Simulation summary

Mg2PdAu4Zn [P4/mmm] by r²SCAN -> plasma frequency 7.40 eV, RMS Fermi velocity 10.6 ×10⁵ m/s, product of resistivity and mean free path 9.91 ×10⁻¹⁶ Ω m², ω_p,min 6.84 eV, maximum Drude plasma frequency 7.66 eV, ρλ along the most favorable axis 9.41 ×10⁻¹⁶ Ω m²
TiV2Co9 intermetallic [P4/mmm, no. 123] by r²SCAN -> plasma frequency 3.85 eV, RMS Fermi velocity 2.85 ×10⁵ m/s, product of resistivity and mean free path 11.2 ×10⁻¹⁶ Ω m², ω_p,min 3.33 eV, maximum Drude plasma frequency 4.09 eV, ρλ along the most favorable axis 9.66 ×10⁻¹⁶ Ω m²